Simulation summary

optB88-vdW run on NaPbAs (P42/mmc) finished: conventional cell volume = 196.8 Å³, number of atoms in the cell = 6
DFT-PBEsol run on gallia (No. 58) finished: conventional cell volume = 145.7 Å³, number of atoms in the cell = 10
r2SCAN+rVV10 run on Sr₃Ga₂As₄ (No. 15) finished: conventional cell volume = 960.5 Å³, number of formula units Z = 4
DFT-r2SCAN run on NiZn3 (I4/mmm) finished: conventional cell volume (8 atoms) = 100.7 Å³
DFT-r2SCAN run on PtSi₃P₂ (No. 1) finished: conventional cell volume (12 atoms) = 205.8 Å³
r2SCAN+rVV10 run on HgZn₃Se₄ (No. 215) finished: conventional cell volume = 191.5 Å³, number of formula units Z = 1
DFT-r2SCAN run on Y4AuSe3 (Cmmm) finished: conventional cell volume = 394.9 Å³, number of formula units Z = 2, volume per atom = 24.68 Å³
DFT-r2SCAN run on Ba₅HgTa₂₄O₆₆ (No. 150) finished: conventional cell volume = 1284 Å³, number of formula units Z = 1, volume per atom = 13.37 Å³
DFT-PBEsol run on InGaPAs (No. 24) finished: conventional cell volume (16 atoms) = 385.0 Å³, volume per atom = 24.06 Å³
DFT-r2SCAN run on Hf₈PdZn₂Tl₂ (No. 139) finished: conventional cell volume (26 atoms) = 542.9 Å³, volume per atom = 20.88 Å³
DFT-PBE run on CrMoO₆ (No. 99) finished: conventional cell volume = 118.2 Å³, number of formula units Z = 1
r2SCAN+U run on CaMn(CO₃)₂ (No. 148) finished: conventional cell volume (hexagonal axes, 30 atoms) = 337.5 Å³
DFT-r2SCAN run on TlBi₂CuS₄ (No. 10) finished: conventional cell volume = 399.7 Å³, number of atoms in the cell = 16, volume per atom = 24.98 Å³
r2SCAN+U run on Mg₈V₅O₁₆ (No. 12) finished: conventional cell volume = 592.2 Å³, number of atoms in the cell = 58
DFT (LDA) run on Ca₆Ge₂SO (No. 12) finished: conventional cell volume (20 atoms) = 466.5 Å³, volume per atom = 23.33 Å³
r2SCAN+rVV10 run on PbCl4 (P-43m) finished: conventional cell volume (Z = 1) = 148.4 Å³
r2SCAN+rVV10 run on Fr₄PoS (No. 123) finished: conventional cell volume = 328.5 Å³, number of atoms in the cell = 6
PET-OMat-S (machine-learned potential) run on InSbSe₂ (No. 123) finished: conventional cell volume = 106.8 Å³, number of formula units Z = 1
DFT-r2SCAN run on Sc₆CoRu₅ (No. 71) finished: conventional cell volume = 389.0 Å³, number of formula units Z = 2
SevenNet-0 (machine-learned potential) run on HfNbMo (No. 74) finished: conventional cell volume (12 atoms) = 231.7 Å³, volume per atom = 19.30 Å³
DFT-PBEsol run on TaTiWMo (No. 216) finished: conventional cell volume = 255.2 Å³, number of atoms in the cell = 16
DFT-r2SCAN run on Sc₉Hf₂Zr (No. 123) finished: conventional cell volume = 289.2 Å³, number of formula units Z = 1
DFT-PBE run on Al₄PBi₂Sb (No. 156) finished: conventional cell volume = 232.3 Å³, number of formula units Z = 1
PET-OMat-S (machine-learned potential) run on chalcopyrite copper indium diselenide (No. 122) finished: conventional cell volume = 405.7 Å³, number of atoms in the cell = 16